Within mBEEF, Rb2MoOBr5 [I4mm] is found to have a net moment of 0.1 μB/atom.
Within r2SCAN+rVV10, Zr3SeS5 [Pmn21] is found to have a net moment of 0.0 μB/atom.
Within hybrid DFT (HSE06), the yttrium iron indium sulfide Y3FeInS7 [P63] (in the La3FeInS7 lattice) is found to have a net moment of 0.3 μB/atom.
Ge7SbSc16Se32 [P-43m] was studied in HSEsol, where its net moment equals 0.0 μB/atom.
Within hybrid DFT (HSE06), the manganese iron rhodium germanide MnFeRhGe [F-43m] (remark: doubtful: the run may have ended in a false, metastable or unconverged electronic or spin state) is found to have a net moment of 1.7 μB/atom.
NbO6SbTi [P-1] was studied in DFT (r2SCAN), where its net moment equals 0.0 μB/atom.
Within DFT (r2SCAN), Ga8O5(BO4)(BO3)3 [Cm] is found to have a net moment of 0.0 μB/atom.
the zirconium iridium nitride Zr3IrN [Cmcm] was studied in DFT (r2SCAN), where its net moment equals 0.0 μB/atom.
Within DFT-PBEsol, the (10-10) surface plane of barium gadolinium oxide BaGdO3 [R-3c] (film thickness 7.1 Å) is found to have a net moment of 1.2 μB/atom.
Within r2SCAN+U, LiTi2O4 [P2/m] (remark: the magnetic order is undecided) is found to have a net moment of 0.0 μB/atom.
Within r2SCAN+U+rVV10, the rubidium scandium vanadium bromide RbScVBr6 [P-31c] is found to have a net moment of 0.3 μB/atom.
Within r2SCAN+rVV10, Ga2HfS4 [P3m1] is found to have a net moment of 0.0 μB/atom.
Within DFT (r2SCAN), the lanthanum manganese platinum arsenide La2MnPt3As4 [P-4m2] is found to have a net moment of 0.0 μB/atom.
Within DFT (r2SCAN), the barium rhodium hafnium oxide Ba2RhHfO6 [Fm-3m] is found to have a net moment of 0.1 μB/atom.
Within r2SCAN+U, MnGaO3 [Cmcm] is found to have a net moment of 0.0 μB/atom.
L12 NiPt3 [Pm-3m] was studied in DFT (r2SCAN) (remark: doubtful), where its net moment equals 0.5 μB/atom.
Within DFT (r2SCAN), intermetallic Ti7Rh [Immm] is found to have a net moment of 0.0 μB/atom.
Within hybrid DFT (HSE06), K2TiO2(O2) [Cmcm] is found to have a net moment of 0.0 μB/atom.
Within r2SCAN+U, the potassium uranium chloride K5U2Cl12 [C2/m] is found to have a net moment of 0.3 μB/atom.
Br2CoFLi [P-1] was studied in r2SCAN+U, where its net moment equals 0.0 μB/atom.
the rubidium indium uranium oxide Rb4InU3O12 [I4/mmm] was studied in r2SCAN+U, where its net moment equals 0.1 μB/atom.
intermetallic MnNi9In2 [P4/mmm] was studied in DFT (r2SCAN), where its net moment equals 0.6 μB/atom.
Within hybrid DFT (HSE06), C4CrSi2W [P3m1] (in the WMoSi2C4 lattice) is found to have a net moment of 0.3 μB/atom.
Within DFT (r2SCAN), the lanthanum cobalt germanide La4Co7Ge6 [Im-3m] is found to have a net moment of 0.1 μB/atom.